Simulation summary

Q: What does DFT (r2SCAN) give for SrCaAu4Sn2 [R-3m]?
A: The 11 component of the elastic stiffness tensor in Voigt notation is 99.3 GPa, the 12 component of the elastic stiffness tensor in Voigt notation is 53.5 GPa, the 13 component of the elastic stiffness tensor in Voigt notation is 51.8 GPa, the 33 component of the elastic stiffness tensor in Voigt notation is 42.5 GPa, the 44 component of the elastic stiffness tensor in Voigt notation is 18.9 GPa and the 14 component of the elastic stiffness tensor in Voigt notation is -11.4 GPa.

Q: What does r2SCAN+rVV10 give for triclinic Ag1 Nb1 S3 [P-1]?
A: The 45 component of the elastic stiffness tensor in Voigt notation is -2.3 GPa, the 46 component of the elastic stiffness tensor in Voigt notation is 1.1 GPa and the 56 component of the elastic stiffness tensor in Voigt notation is 0.8 GPa.

Q: What does DFT (r2SCAN) give for V3Al2C [P4132]?
A: The 11 component of the elastic stiffness tensor in Voigt notation is 352 GPa, the 12 component of the elastic stiffness tensor in Voigt notation is 124 GPa and the 44 component of the elastic stiffness tensor in Voigt notation is 143 GPa.

Q: What does DFT (r2SCAN) give for Au2AgGe [P4/mmm]?
A: The 11 component of the elastic stiffness tensor in Voigt notation is 117 GPa, the 12 component of the elastic stiffness tensor in Voigt notation is 109 GPa, the 13 component of the elastic stiffness tensor in Voigt notation is 106 GPa, the 33 component of the elastic stiffness tensor in Voigt notation is 164 GPa, the 44 component of the elastic stiffness tensor in Voigt notation is 17.7 GPa and the 66 component of the elastic stiffness tensor in Voigt notation is 41.9 GPa.